Computed values

TaSbNbVO10 [Pm] / PET-MAD-S 1.6 (machine-learned potential) / unit-cell volume 214.0 Å³ / number of atoms in the cell 14
orthorhombic Al₂BaPt [Cmcm] / HSEsol / unit cell volume (Z = 4) 380.3 Å³
trigonal Cl₆Li₂Th [P312] / r²SCAN+rVV10 / unit cell volume (9 atoms) 216.8 Å³
orthorhombic As₂BaZn₂ / BLYP / unit-cell volume (20 atoms) 511.2 Å³
RbBCl4 [P-421c] / r²SCAN+rVV10 / conventional cell volume (12 atoms) 327.1 Å³ / volume per atom 27.26 Å³
TaTi5C3 [P31m] / SG4 / unit-cell volume (9 atoms) 116.8 Å³ / volume per atom 12.97 Å³
monoclinic O₁₆PtSi₇ [C2] / r2SCAN meta-GGA / conventional cell volume (48 atoms) 719.0 Å³
RbNa2AuO2 [Pnnm] / r2SCAN meta-GGA / cell volume 225.5 Å³ / number of atoms in the cell 12
tetragonal Al₄Co₂Mn [I4/mmm] / r2SCAN meta-GGA / cell volume (Z = 2) 176.8 Å³
hexagonal Ge₃O₉Sb₂ [P6₃/m] / r²SCAN+rVV10 / unit cell volume (Z = 2) 411.9 Å³ / volume per atom 14.71 Å³
Ca5Pd2 [C2/c] / r2SCAN meta-GGA / unit cell volume 841.7 Å³ / number of formula units Z 4
tetragonal CsMnO₄Rb₂ [I4̄2m] / HSE06 hybrid DFT / unit cell volume 349.6 Å³ / number of formula units Z 2
Tc3MnC [Pm-3m] / r2SCAN meta-GGA / unit cell volume (5 atoms) 66.05 Å³ / volume per atom 13.21 Å³
monoclinic BC₇K [Pm] / r2SCAN meta-GGA / unit cell volume (27 atoms) 354.0 Å³
monoclinic Al₂Ga₃InN₆ [Cm] / r2SCAN meta-GGA / cell volume (24 atoms) 280.9 Å³ / volume per atom 11.70 Å³
tetragonal GeInLa₂ [P4/mmm] / PET-MAD-S 1.6 (machine-learned potential) / volume of the conventional unit cell 112.3 Å³ / number of formula units Z 1 / volume per atom 28.08 Å³